Computed values

Zn5Al2S8 (space group I-4m2) | BSE on r²SCAN | linear dichroism of the S K edge 0.04 Mb | depth of the S K edge's first peak under the conduction band by the Bethe-Salpeter equation -0.4 eV